Calculated properties

Formula, Symmetry, Theory, Result
CrNbS4, "P2/m, monoclinic", r2SCAN+rVV10, ħω_p 0.98 eV; rms band velocity at the Fermi level 2.56 ×10⁵ m/s; ρ·λ 142 ×10⁻¹⁶ Ω m²; smallest intraband plasma frequency 0.44 eV; maximum plasma energy ħω_p 1.46 eV; product of resistivity and electron mean free path along the most favourable axis 72.9 ×10⁻¹⁶ Ω m²
Ti2MnIr2AuAl2, P-4m2, r²SCAN, ħω_p 3.29 eV; rms band velocity at the Fermi level 4.43 ×10⁵ m/s; ρ·λ 21.1 ×10⁻¹⁶ Ω m²; smallest intraband plasma frequency 3.24 eV; maximum plasma energy ħω_p 3.38 eV; product of resistivity and electron mean free path along the most favourable axis 19.4 ×10⁻¹⁶ Ω m²
NbVC, P3m1, r²SCAN, ħω_p 2.78 eV; rms band velocity at the Fermi level 3.47 ×10⁵ m/s; ρ·λ 24.2 ×10⁻¹⁶ Ω m²; smallest intraband plasma frequency 2.69 eV; maximum plasma energy ħω_p 2.95 eV; product of resistivity and electron mean free path along the most favourable axis 21.8 ×10⁻¹⁶ Ω m²
CoZn, P4/nmm, r²SCAN, ħω_p 6.87 eV; rms band velocity at the Fermi level 6.07 ×10⁵ m/s; ρ·λ 8.56 ×10⁻¹⁶ Ω m²; smallest intraband plasma frequency 6.33 eV; maximum plasma energy ħω_p 7.13 eV; product of resistivity and electron mean free path along the most favourable axis 7.35 ×10⁻¹⁶ Ω m²
IrRh4Zn5, "P4/mmm, tetragonal", r²SCAN, ħω_p 6.99 eV; rms band velocity at the Fermi level 7.14 ×10⁵ m/s; ρ·λ 7.68 ×10⁻¹⁶ Ω m²; smallest intraband plasma frequency 6.16 eV; maximum plasma energy ħω_p 7.37 eV; product of resistivity and electron mean free path along the most favourable axis 6.86 ×10⁻¹⁶ Ω m²
Ag8AlSn2, "P-1, triclinic", r²SCAN, ħω_p 5.85 eV; rms band velocity at the Fermi level 9.53 ×10⁵ m/s; ρ·λ 14.5 ×10⁻¹⁶ Ω m²; smallest intraband plasma frequency 5.24 eV; maximum plasma energy ħω_p 6.48 eV; product of resistivity and electron mean free path along the most favourable axis 12.2 ×10⁻¹⁶ Ω m²
B2 AlRh, "Pm-3m, cubic", r²SCAN, ħω_p 5.06 eV; rms band velocity at the Fermi level 7.73 ×10⁵ m/s; ρ·λ 17.3 ×10⁻¹⁶ Ω m²
Ge3La2Ni, "P6/mmm, hexagonal", r²SCAN, ħω_p 2.67 eV; rms band velocity at the Fermi level 3.87 ×10⁵ m/s; ρ·λ 27.7 ×10⁻¹⁶ Ω m²; smallest intraband plasma frequency 2.60 eV; maximum plasma energy ħω_p 2.82 eV; product of resistivity and electron mean free path along the most favourable axis 24.0 ×10⁻¹⁶ Ω m²
La2Rh2Cu, C2/c, r²SCAN, ħω_p 2.87 eV; rms band velocity at the Fermi level 3.38 ×10⁵ m/s; ρ·λ 21.9 ×10⁻¹⁶ Ω m²; smallest intraband plasma frequency 2.69 eV; maximum plasma energy ħω_p 3.10 eV; product of resistivity and electron mean free path along the most favourable axis 20.3 ×10⁻¹⁶ Ω m²
La2Pt4AuSi3, P-4m2, r²SCAN, ħω_p 4.33 eV; rms band velocity at the Fermi level 5.72 ×10⁵ m/s; ρ·λ 15.7 ×10⁻¹⁶ Ω m²; smallest intraband plasma frequency 2.62 eV; maximum plasma energy ħω_p 4.97 eV; product of resistivity and electron mean free path along the most favourable axis 11.9 ×10⁻¹⁶ Ω m²
Ir2Ta9S6, P-62m, r²SCAN, ħω_p 1.88 eV; rms band velocity at the Fermi level 2.59 ×10⁵ m/s; ρ·λ 43.2 ×10⁻¹⁶ Ω m²; smallest intraband plasma frequency 0.85 eV; maximum plasma energy ħω_p 3.02 eV; product of resistivity and electron mean free path along the most favourable axis 18.2 ×10⁻¹⁶ Ω m²
AlAuN2Zr4, "P-6m2, hexagonal", r²SCAN, ħω_p 3.41 eV; rms band velocity at the Fermi level 4.32 ×10⁵ m/s; ρ·λ 19.6 ×10⁻¹⁶ Ω m²; smallest intraband plasma frequency 2.13 eV; maximum plasma energy ħω_p 3.90 eV; product of resistivity and electron mean free path along the most favourable axis 15.4 ×10⁻¹⁶ Ω m²
CoScZr2, "Pnma, orthorhombic", r²SCAN, ħω_p 1.62 eV; rms band velocity at the Fermi level 1.60 ×10⁵ m/s; ρ·λ 32.5 ×10⁻¹⁶ Ω m²; smallest intraband plasma frequency 1.58 eV; maximum plasma energy ħω_p 1.69 eV; product of resistivity and electron mean free path along the most favourable axis 29.3 ×10⁻¹⁶ Ω m²
AsCuPd2, "Fm-3m, cubic", r²SCAN, ħω_p 6.02 eV; rms band velocity at the Fermi level 7.33 ×10⁵ m/s; ρ·λ 9.98 ×10⁻¹⁶ Ω m²
Ge4NiPd3Y2, "P-4m2, tetragonal", r²SCAN, ħω_p 5.07 eV; rms band velocity at the Fermi level 5.57 ×10⁵ m/s; ρ·λ 11.2 ×10⁻¹⁶ Ω m²; smallest intraband plasma frequency 4.49 eV; maximum plasma energy ħω_p 5.33 eV; product of resistivity and electron mean free path along the most favourable axis 9.91 ×10⁻¹⁶ Ω m²
LiYbSb, Pnma, r²SCAN, ħω_p 0.89 eV; rms band velocity at the Fermi level 1.92 ×10⁵ m/s; ρ·λ 145 ×10⁻¹⁶ Ω m²; smallest intraband plasma frequency 0.72 eV; maximum plasma energy ħω_p 1.04 eV; product of resistivity and electron mean free path along the most favourable axis 119 ×10⁻¹⁶ Ω m²
Ga3In2NiY3, "P-62m, hexagonal", r²SCAN, ħω_p 2.88 eV; rms band velocity at the Fermi level 4.16 ×10⁵ m/s; ρ·λ 27.8 ×10⁻¹⁶ Ω m²; smallest intraband plasma frequency 2.12 eV; maximum plasma energy ħω_p 3.19 eV; product of resistivity and electron mean free path along the most favourable axis 24.5 ×10⁻¹⁶ Ω m²
CNbV2, "Cmcm, orthorhombic", r²SCAN, ħω_p 4.05 eV; rms band velocity at the Fermi level 4.20 ×10⁵ m/s; ρ·λ 13.3 ×10⁻¹⁶ Ω m²; smallest intraband plasma frequency 3.97 eV; maximum plasma energy ħω_p 4.17 eV; product of resistivity and electron mean free path along the most favourable axis 12.6 ×10⁻¹⁶ Ω m²
Ag2Sn3Sr3, "Cmcm, orthorhombic", r²SCAN, ħω_p 2.81 eV; rms band velocity at the Fermi level 4.45 ×10⁵ m/s; ρ·λ 29.5 ×10⁻¹⁶ Ω m²; smallest intraband plasma frequency 2.14 eV; maximum plasma energy ħω_p 3.59 eV; product of resistivity and electron mean free path along the most favourable axis 18.6 ×10⁻¹⁶ Ω m²
BaLa3Ru, "Pmmm, orthorhombic", r²SCAN, ħω_p 2.74 eV; rms band velocity at the Fermi level 3.16 ×10⁵ m/s; ρ·λ 22.5 ×10⁻¹⁶ Ω m²; smallest intraband plasma frequency 2.18 eV; maximum plasma energy ħω_p 3.37 eV; product of resistivity and electron mean free path along the most favourable axis 16.8 ×10⁻¹⁶ Ω m²
Cr5Se6S2, P-3m1, r²SCAN, ħω_p 1.62 eV; rms band velocity at the Fermi level 2.76 ×10⁵ m/s; ρ·λ 55.1 ×10⁻¹⁶ Ω m²; smallest intraband plasma frequency 1.24 eV; maximum plasma energy ħω_p 1.78 eV; product of resistivity and electron mean free path along the most favourable axis 45.9 ×10⁻¹⁶ Ω m²
Sb2Ta, "I4/mcm, tetragonal", r²SCAN, ħω_p 4.25 eV; rms band velocity at the Fermi level 5.02 ×10⁵ m/s; ρ·λ 15.1 ×10⁻¹⁶ Ω m²; smallest intraband plasma frequency 3.84 eV; maximum plasma energy ħω_p 4.96 eV; product of resistivity and electron mean free path along the most favourable axis 10.9 ×10⁻¹⁶ Ω m²
Ga2Mg2Ni3, "R-3m, rhombohedral", r²SCAN, ħω_p 5.04 eV; rms band velocity at the Fermi level 6.15 ×10⁵ m/s; ρ·λ 12.2 ×10⁻¹⁶ Ω m²; smallest intraband plasma frequency 4.70 eV; maximum plasma energy ħω_p 5.19 eV; product of resistivity and electron mean free path along the most favourable axis 11.7 ×10⁻¹⁶ Ω m²
BaAuAl2, R3m, r²SCAN, ħω_p 4.01 eV; rms band velocity at the Fermi level 5.29 ×10⁵ m/s; ρ·λ 18.4 ×10⁻¹⁶ Ω m²; smallest intraband plasma frequency 3.10 eV; maximum plasma energy ħω_p 4.39 eV; product of resistivity and electron mean free path along the most favourable axis 17.1 ×10⁻¹⁶ Ω m²